La2CoRh2Ni [No. 12] | r²SCAN | unit-cell volume: 207.5 Å³ | number of formula units Z: 2
NiY2SiO6 [No. 148] | PBEsol | unit-cell volume (hexagonal axes): 304.4 Å³ | number of atoms in the cell: 30 | volume per atom: 10.15 Å³